{"compound": "Co11Pb5", "space_group": "Pm-3m", "method": "DFT-LDA", "unit cell volume [Å³]": 218.8, "number of formula units Z": 1}
{"compound": "barium tetrafluorobromate", "space_group": "I422, no. 97", "method": "DFT (PBEsol)", "cell volume V [Å³]": 420.0, "number of formula units Z": 2}
{"compound": "orthorhombic platinum silicide", "space_group": "Pnma, no. 62", "method": "DFT (PBEsol)", "cell volume [Å³]": 119.1, "number of formula units Z": 4}
{"compound": "ZnGa₄Sn intermetallic", "space_group": "P6/mmm, no. 191", "method": "r2SCAN meta-GGA", "conventional cell volume [Å³]": 118.1, "number of atoms in the cell": 6, "volume per atom [Å³]": 19.69}
{"compound": "CuTeBiSe", "space_group": "R3m, no. 160", "method": "DFT (PBEsol)", "unit cell volume (hexagonal axes) [Å³]": 360.0, "number of formula units Z": 3, "volume per atom [Å³]": 30.00}
{"compound": "Cs₂Li₄WO₆ (cesium lithium tungsten oxide)", "space_group": "P3̄m1, no. 164", "method": "HSE06 hybrid DFT", "volume of the unit cell (Z = 1) [Å³]": 172.8}
{"compound": "RbKZrF₆ (rubidium potassium zirconium fluoride)", "space_group": "R3, no. 146", "method": "r2SCAN meta-GGA", "cell volume (hexagonal axes, 27 atoms) [Å³]": 567.3}
{"compound": "copper scandium oxide", "space_group": "P4/mmm, no. 123", "method": "DFT-LDA", "volume of the unit cell (Z = 1) [Å³]": 39.76}
{"compound": "MgZn₂N₂ (magnesium zinc nitride)", "space_group": "P3̄m1, no. 164", "method": "PET-OMAD-S (machine-learned potential)", "volume of the unit cell [Å³]": 53.90, "number of atoms in the cell": 5}
{"compound": "Nb7Ni", "space_group": "R-3m", "method": "DFT (PBEsol)", "conventional cell volume (hexagonal axes, Z = 6) [Å³]": 800.0}
{"compound": "Sc₄PtAu₂Zn intermetallic", "space_group": "R3̄m, no. 166", "method": "DFT (PBEsol)", "volume of the unit cell (hexagonal axes, Z = 3) [Å³]": 439.7}
{"compound": "La3AlTl3Sn2", "space_group": "Cm", "method": "TM", "volume of the unit cell [Å³]": 512.1, "number of formula units Z": 2}
{"compound": "La₂Co₂Ga₂N (lanthanum cobalt gallium nitride)", "space_group": "C2/m, no. 12", "method": "r2SCAN meta-GGA", "conventional cell volume [Å³]": 259.1, "number of formula units Z": 2}
{"compound": "LiAgI₂ (lithium silver iodide)", "space_group": "Pna2₁, no. 33", "method": "r2SCAN+rVV10", "cell volume (Z = 4) [Å³]": 530.7}
{"compound": "Sc₂ZrGa intermetallic", "space_group": "Pmmm, no. 47", "method": "r2SCAN meta-GGA", "cell volume (4 atoms) [Å³]": 83.95, "volume per atom [Å³]": 20.99}
{"compound": "PtIr₃ intermetallic", "space_group": "Cmmm, no. 65", "method": "DFT (PBEsol)", "unit cell volume (8 atoms) [Å³]": 114.3, "volume per atom [Å³]": 14.29}
{"compound": "Y₂RuO₅ (yttrium ruthenium oxide)", "space_group": "Pnma, no. 62", "method": "r2SCAN meta-GGA", "volume of the unit cell [Å³]": 414.1, "number of formula units Z": 4}
{"compound": "CdZn4S3Se2", "space_group": "R3m", "method": "r2SCAN meta-GGA", "cell volume (hexagonal axes) [Å³]": 658.7, "number of atoms in the cell": 30, "volume per atom [Å³]": 21.96}
{"compound": "bcc indium", "method": "DFT (PBEsol)", "cell volume V (2 atoms) [Å³]": 51.41}
{"compound": "PbZnS₂ (lead zinc sulfide)", "space_group": "P6̄m2, no. 187", "method": "DFT-LDA", "conventional cell volume (4 atoms) [Å³]": 100.7}
{"compound": "CuIn₂AsTe₂", "space_group": "I4̄m2, no. 119", "method": "LDA+SOC", "cell volume V (Z = 2) [Å³]": 338.9, "volume per atom [Å³]": 28.24}
{"compound": "rock-salt barium oxide", "space_group": "Fm3̄m, no. 225", "method": "r2SCAN meta-GGA", "unit-cell volume [Å³]": 170.2, "number of formula units Z": 4}
{"compound": "InScN₂ (indium scandium nitride)", "space_group": "P3m1, no. 156", "method": "r2SCAN meta-GGA", "cell volume V [Å³]": 60.05, "number of atoms in the cell": 4}
{"compound": "LaRh₃In₂ intermetallic", "space_group": "P6/mmm, no. 191", "method": "r2SCAN meta-GGA", "cell volume [Å³]": 124.3, "number of atoms in the cell": 6}